[r2SCAN+rVV10] B2 NaCl (Pm-3m): conventional cell volume (Z = 1) = 40.54 Å³, volume per atom = 20.27 Å³
[DFT (r2SCAN)] trigonal hafnium tantalum niobium carbide (HfTaNb₂C₂) (P3m1): conventional cell volume = 87.01 Å³, number of formula units Z = 1
[DFT-PBEsol] trigonal gadolinium lutetium oxide (GdLuO₃) (P3m1): conventional cell volume = 65.15 Å³, number of atoms in the cell = 5
[DFT (r2SCAN)] orthorhombic Sr₆PdZn₅ intermetallic (Cmmm): conventional cell volume (24 atoms) = 684.5 Å³, volume per atom = 28.52 Å³
[rev-vdW-DF2] rhombohedral In₂C₃N₆ (R3̄c): conventional cell volume (hexagonal axes, 66 atoms) = 955.7 Å³
[PET-OMat-S (machine-learned potential)] trigonal IrRhPt₂ intermetallic (P3m1): conventional cell volume = 59.94 Å³, number of formula units Z = 1
[PET-MAD-S 1.6 (machine-learned potential)] Si2GeC (P3m1): conventional cell volume = 60.49 Å³, number of atoms in the cell = 4, volume per atom = 15.12 Å³
[DFT (r2SCAN)] cubic CoIrGa₂ intermetallic (Fm3̄m): conventional cell volume = 208.5 Å³, number of formula units Z = 4, volume per atom = 13.03 Å³
[DFT-PBEsol] rhombohedral ZnIr₆RuMg₃P₆ (R3̄m): conventional cell volume (hexagonal axes) = 720.1 Å³, number of atoms in the cell = 51, volume per atom = 14.12 Å³
[DFT-PBEsol] cubic TiCu₃ intermetallic (Pm3̄m): conventional cell volume (4 atoms) = 51.35 Å³, volume per atom = 12.84 Å³
[SevenNet-l3i5 (machine-learned potential)] trigonal yttrium scandium indium nitride (YScInN₃) (P3m1): conventional cell volume (Z = 1) = 78.86 Å³
[DFT-PBE] tetragonal strontium zinc fluoride (Sr₂ZnF₆) (I4/mmm): conventional cell volume (Z = 2) = 259.2 Å³
[DFT-PBEsol] orthorhombic barium osmium nitride (BaOsN₃) (Pmc2₁): conventional cell volume = 181.5 Å³, number of formula units Z = 2, volume per atom = 18.15 Å³
[PBE+D3(BJ)] trigonal Ge₂S₃Se (P3m1): conventional cell volume (6 atoms) = 119.3 Å³
[DFT (r2SCAN)] cubic Hf₂RePt intermetallic (Fm3̄m): conventional cell volume (Z = 4) = 283.0 Å³, volume per atom = 17.69 Å³
[DFT (r2SCAN)] rhombohedral nickel aluminum silicide (Ni₂AlSi₃) (R3m): conventional cell volume (hexagonal axes, Z = 3) = 238.3 Å³, volume per atom = 13.24 Å³